cesium copper thorium selenide CsCuThSe₃ (space group No. 63)
functional: r2SCAN meta-GGA
calculated density: 5.93 g cm⁻³
energy relative to the most stable decomposition products: -93 meV/atom
cohesive energy E_c: 4.59 eV per atom

scandium rhodium nitride Sc₃RhN (space group No. 63)
functional: r2SCAN meta-GGA
interband imaginary permittivity ε″ at 0.5 eV: 57
interband imaginary permittivity ε″ at 0.75 eV: 44
interband imaginary permittivity ε″ at 1 eV: 29
interband imaginary permittivity ε″ at 1.25 eV: 26
interband imaginary permittivity ε″ at 1.5 eV: 21
interband imaginary permittivity ε″ at 2 eV: 10

NpO₂(CO₃) (space group No. 44)
functional: r2SCAN+rVV10
magnetization M: 0.0 μB per atom

MnPt5Ge (space group P4/mmm)
functional: r2SCAN meta-GGA
CIELAB lightness L*: 82
colour parameter a*: 1
color parameter b*: 0.00
colour coordinate C* (CIELAB): 1

BiAs₃S₆(10-1) slab (space group No. 11), As-terminated, with S beneath, from the bulk band edges
functional: r2SCAN+rVV10
surface ionization potential (IP): 5.2 eV

Co4Ta2O9 (space group P-3c1)
functional: r2SCAN+U
energy above the convex hull: 3 meV/atom
calculated density: 7.50 g cm⁻³
formation energy per atom including spin-orbit coupling: -2.178 eV per atom

BiTeCl (space group P63mc)
functional: r2SCANh
cell volume per atom: 35 Å3/atom

La-Pd-Au-Sn compound LaPdAuSn (space group No. 187)
functional: r2SCAN meta-GGA
modulus of elasticity in shear: 26.0 GPa
Young's modulus E: 70.7 GPa
lateral contraction ratio ν: 0.36
calculated density: 10.1 g cm⁻³
bulk modulus under hydrostatic loading: 82.5 GPa
universal anisotropy index A^U: 0.21

Sr-Pd-Cu compound Sr₂PdCu (space group No. 160), -1% biaxial strain in the (11-20) plane
functional: CHGNet 0.3.0 (machine-learned potential)
remark: without LO-TO splitting
top zone-centre optical mode: 146 1/cm

Tm-Au-Sn compound Tm₂Au₂Sn (space group No. 136)
functional: r2SCAN meta-GGA
Sn 5p PDOS per atom integrated over occupied states: 3.0
occupied Sn 5p band center relative to the Fermi level: -2.90 eV

arsenic(III) iodide (AsI₃) (space group No. 148)
functional: HSE06+D3
E_form: -0.2 eV per atom
experiment: formation enthalpy = -58.2 kJ/mol (D0_5, trigonal, 298 K)

InSeCl (space group P3m1)
functional: DFT-LDA
remark: doubtful: it relaxed to a cell whose proportions differ from the given one's by over 8%
calculated E_g^dir: 1.511 eV